Simulation summary

## Bi3Te (Pmmn)
r²SCAN+rVV10 results
electric field gradient (EFG) Vzz at tellurium nuclei: 0.75 ×10²¹ V/m²
η of the EFG at Te: 0.04

## P2S7Tl2Y (C2/c)
r²SCAN+rVV10 results
electric field gradient (EFG) Vzz at yttrium nuclei: -5.15 ×10²¹ V/m²
η of the EFG at Y: 0.21

## Cl3I3KNb (R3m)
r²SCAN+rVV10 results
electric field gradient (EFG) Vzz at chlorine nuclei: 7.53 ×10²¹ V/m²
η of the EFG at Cl: 0.37
Cl quadrupolar coupling constant CQ (absolute value): 14.9 MHz
highest-frequency Cl NQR line: 7.61 MHz

## Hf3OZn (Cmcm)
r²SCAN results
electric field gradient (EFG) Vzz at zinc nuclei: 6.22 ×10²¹ V/m²
η of the EFG at Zn: 0.52
Zn quadrupolar coupling constant CQ (absolute value): 18.4 MHz
highest-frequency Zn NQR line: 5.26 MHz
electric field gradient (EFG) Vzz at oxygen nuclei: 1.22 ×10²¹ V/m²
η of the EFG at O: 0.68

## langasite-type CNGS
r²SCAN results
electric field gradient (EFG) Vzz at calcium nuclei: -1.87 ×10²¹ V/m²
η of the EFG at Ca: 0.57
Ca quadrupolar coupling constant CQ (absolute value): 1.85 MHz
highest-frequency Ca NQR line: 0.382 MHz
electric field gradient (EFG) Vzz at gallium nuclei: -4.91 ×10²¹ V/m²
η of the EFG at Ga: 0.10

## Cu15Rh2Sr2 (R-3m)
r²SCAN results
electric field gradient (EFG) Vzz at strontium nuclei: -0.28 ×10²¹ V/m²
η of the EFG at Sr: 0.00
Sr quadrupolar coupling constant CQ (absolute value): 2.06 MHz
highest-frequency Sr NQR line: 0.343 MHz
electric field gradient (EFG) Vzz at rhodium nuclei: 3.15 ×10²¹ V/m²
η of the EFG at Rh: 0.00

## Fe2MoV3 (Cmmm)
r²SCAN results
electric field gradient (EFG) Vzz at molybdenum nuclei: 2.26 ×10²¹ V/m²
η of the EFG at Mo: 0.10
Mo quadrupolar coupling constant CQ (absolute value): 1.20 MHz
highest-frequency Mo NQR line: 0.359 MHz

## Ga2PdPt2Sr (P-3m1)
r²SCAN results
electric field gradient (EFG) Vzz at strontium nuclei: -4.92 ×10²¹ V/m²
η of the EFG at Sr: 0.00
Sr quadrupolar coupling constant CQ (absolute value): 36.3 MHz
highest-frequency Sr NQR line: 6.05 MHz
η of the EFG at Pd: 0.00

## CuPd3Si4Sr2 (P-4m2)
r²SCAN results
electric field gradient (EFG) Vzz at strontium nuclei: 2.01 ×10²¹ V/m²
η of the EFG at Sr: 0.24
Sr quadrupolar coupling constant CQ (absolute value): 14.9 MHz
highest-frequency Sr NQR line: 2.46 MHz
electric field gradient (EFG) Vzz at copper nuclei: 0.82 ×10²¹ V/m²
η of the EFG at Cu: 0.00

## LaMgZn2 (P63/mmc)
r²SCAN results
electric field gradient (EFG) Vzz at lanthanum nuclei: 2.49 ×10²¹ V/m²
η of the EFG at La: 0.00
La quadrupolar coupling constant CQ (absolute value): 12.4 MHz
highest-frequency La NQR line: 2.65 MHz
electric field gradient (EFG) Vzz at magnesium nuclei: 1.36 ×10²¹ V/m²
η of the EFG at Mg: 0.00

## Ca3Au4Si2 (C2/m)
r²SCAN results
electric field gradient (EFG) Vzz at silicon nuclei: 1.78 ×10²¹ V/m²

## C18H15CrNO3 (P-1)
r²SCAN+rVV10 results
electric field gradient (EFG) Vzz at nitrogen nuclei: -9.66 ×10²¹ V/m²
η of the EFG at N: 0.27
N quadrupolar coupling constant CQ (absolute value): 4.78 MHz
highest-frequency N NQR line: 3.90 MHz
electric field gradient (EFG) Vzz at chromium nuclei: 3.53 ×10²¹ V/m²
η of the EFG at Cr: 0.03

## Ti2AgAl (P4/mmm)
r²SCAN results
electric field gradient (EFG) Vzz at titanium nuclei: 1.69 ×10²¹ V/m²
η of the EFG at Ti: 0.00
Ti quadrupolar coupling constant CQ (absolute value): 10.1 MHz
highest-frequency Ti NQR line: 2.17 MHz
electric field gradient (EFG) Vzz at silver nuclei: -6.66 ×10²¹ V/m²
η of the EFG at Ag: 0.00

## Al2GaY (Cmcm)
r²SCAN results
electric field gradient (EFG) Vzz at yttrium nuclei: 0.63 ×10²¹ V/m²
η of the EFG at Y: 0.55
electric field gradient (EFG) Vzz at gallium nuclei: 7.28 ×10²¹ V/m²
η of the EFG at Ga: 0.29
Ga quadrupolar coupling constant CQ (absolute value): 30.1 MHz
highest-frequency Ga NQR line: 15.3 MHz

## Cd2MgO3 (P-3m1)
r²SCAN results
electric field gradient (EFG) Vzz at magnesium nuclei: 0.71 ×10²¹ V/m²
η of the EFG at Mg: 0.00
Mg quadrupolar coupling constant CQ (absolute value): 3.42 MHz
highest-frequency Mg NQR line: 1.02 MHz
electric field gradient (EFG) Vzz at cadmium nuclei: -3.14 ×10²¹ V/m²
η of the EFG at Cd: 0.00

## LaMnO6Po (C2/c)
r²SCAN+U results
electric field gradient (EFG) Vzz at lanthanum nuclei: -10.0 ×10²¹ V/m²
η of the EFG at La: 0.33
La quadrupolar coupling constant CQ (absolute value): 49.9 MHz
highest-frequency La NQR line: 10.6 MHz
electric field gradient (EFG) Vzz at manganese nuclei: -3.95 ×10²¹ V/m²
η of the EFG at Mn: 0.27

## germania (GeO2) (I4/m)
r²SCAN results
electric field gradient (EFG) Vzz at germanium nuclei: 3.03 ×10²¹ V/m²
η of the EFG at Ge: 0.96
Ge quadrupolar coupling constant CQ (absolute value): 14.3 MHz
highest-frequency Ge NQR line: 2.20 MHz

## LaAuCd2 (Cmcm)
r²SCAN results
electric field gradient (EFG) Vzz at lanthanum nuclei: 8.70 ×10²¹ V/m²
La quadrupolar coupling constant CQ (absolute value): 43.4 MHz
highest-frequency La NQR line: 9.28 MHz
electric field gradient (EFG) Vzz at cadmium nuclei: -4.28 ×10²¹ V/m²
η of the EFG at Cd: 0.10

## Th3Pd4 (R-3)
r²SCAN results
electric field gradient (EFG) Vzz at thorium nuclei: 17.8 ×10²¹ V/m²
η of the EFG at Th: 0.41
Th quadrupolar coupling constant CQ (absolute value): 1341 MHz
highest-frequency Th NQR line: 390 MHz

## F6NiSn2 (C2/c)
r²SCAN+U results
electric field gradient (EFG) Vzz at nickel nuclei: -0.61 ×10²¹ V/m²
η of the EFG at Ni: 0.41
Ni quadrupolar coupling constant CQ (absolute value): 2.37 MHz
highest-frequency Ni NQR line: 1.22 MHz
electric field gradient (EFG) Vzz at tin nuclei: -19.1 ×10²¹ V/m²
η of the EFG at Sn: 0.45

## Ba3S6Zr2 (R-3c)
r²SCAN+rVV10 results
electric field gradient (EFG) Vzz at barium nuclei: 4.77 ×10²¹ V/m²
η of the EFG at Ba: 0.01
Ba quadrupolar coupling constant CQ (absolute value): 27.2 MHz
highest-frequency Ba NQR line: 13.6 MHz
electric field gradient (EFG) Vzz at sulfur nuclei: -1.99 ×10²¹ V/m²
η of the EFG at S: 0.54

## Cu2La3Zn3 (Cmcm)
r²SCAN results
electric field gradient (EFG) Vzz at copper nuclei: 5.66 ×10²¹ V/m²
η of the EFG at Cu: 0.07
Cu quadrupolar coupling constant CQ (absolute value): 30.1 MHz
highest-frequency Cu NQR line: 15.1 MHz

## Au2Cu3Sr (P6/mmm)
r²SCAN results
electric field gradient (EFG) Vzz at strontium nuclei: 9.35 ×10²¹ V/m²
η of the EFG at Sr: 0.00
Sr quadrupolar coupling constant CQ (absolute value): 68.9 MHz
highest-frequency Sr NQR line: 11.5 MHz
electric field gradient (EFG) Vzz at copper nuclei: 5.44 ×10²¹ V/m²
η of the EFG at Cu: 0.29

## Rh2TaZn (I4/mmm)
r²SCAN results
electric field gradient (EFG) Vzz at zinc nuclei: 0.23 ×10²¹ V/m²
η of the EFG at Zn: 0.00
Zn quadrupolar coupling constant CQ (absolute value): 0.671 MHz
highest-frequency Zn NQR line: 0.201 MHz

## BiBrSr4Te2 (I4/mmm)
r²SCAN+rVV10 results
electric field gradient (EFG) Vzz at bromine nuclei: 0.70 ×10²¹ V/m²
η of the EFG at Br: 0.00
Br quadrupolar coupling constant CQ (absolute value): 5.19 MHz
highest-frequency Br NQR line: 2.60 MHz

## Sr5YZn6 (Cmmm)
r²SCAN results
electric field gradient (EFG) Vzz at yttrium nuclei: 1.74 ×10²¹ V/m²
η of the EFG at Y: 0.15

## SrCu2(BO3)2 (I4/mcm)
r²SCAN results
electric field gradient (EFG) Vzz at strontium nuclei: 0.125 ×10²¹ V/m²
η of the EFG at Sr: 0.27
Sr quadrupolar coupling constant CQ (absolute value): 0.921 MHz
highest-frequency Sr NQR line: 0.153 MHz
electric field gradient (EFG) Vzz at copper nuclei: -5.19 ×10²¹ V/m²
η of the EFG at Cu: 0.30

## BiO6P2 (Cmcm)
r²SCAN results
electric field gradient (EFG) Vzz at bismuth nuclei: -155 ×10²¹ V/m²
η of the EFG at Bi: 0.23
Bi quadrupolar coupling constant CQ (absolute value): 1577 MHz
highest-frequency Bi NQR line: 262 MHz
electric field gradient (EFG) Vzz at phosphorus nuclei: -7.64 ×10²¹ V/m²
η of the EFG at P: 0.29

## KAgTeI6 (P312)
r²SCAN+rVV10 results
electric field gradient (EFG) Vzz at tellurium nuclei: 0.63 ×10²¹ V/m²
η of the EFG at Te: 0.00
electric field gradient (EFG) Vzz at iodine nuclei: 59.3 ×10²¹ V/m²
η of the EFG at I: 0.34
I quadrupolar coupling constant CQ (absolute value): 987 MHz
highest-frequency I NQR line: 290 MHz

## As2CaPd2 (P4/nmm)
r²SCAN results
electric field gradient (EFG) Vzz at calcium nuclei: 0.38 ×10²¹ V/m²
η of the EFG at Ca: 0.00
Ca quadrupolar coupling constant CQ (absolute value): 0.370 MHz
highest-frequency Ca NQR line: 0.079 MHz

## AsCu4Sb3Sr2 (P-4m2)
r²SCAN results
electric field gradient (EFG) Vzz at strontium nuclei: 1.46 ×10²¹ V/m²
η of the EFG at Sr: 0.23
Sr quadrupolar coupling constant CQ (absolute value): 10.7 MHz
highest-frequency Sr NQR line: 1.78 MHz
electric field gradient (EFG) Vzz at arsenic nuclei: -18.7 ×10²¹ V/m²
η of the EFG at As: 0.00

## CuSbSe3Tl (P21/m)
r²SCAN+rVV10 results
electric field gradient (EFG) Vzz at thallium nuclei: -3.77 ×10²¹ V/m²
η of the EFG at Tl: 0.04
electric field gradient (EFG) Vzz at copper nuclei: 3.49 ×10²¹ V/m²
η of the EFG at Cu: 0.69
Cu quadrupolar coupling constant CQ (absolute value): 18.6 MHz
highest-frequency Cu NQR line: 10.0 MHz